Calculations on zinc-blende GaN (space group F-43m) with a thermal average over PBEsol's bands (fitted to HSE06's, with spin-orbit coupling) yield a conductivity effective mass of holes from the HSE06 band structure of 0.992 m0.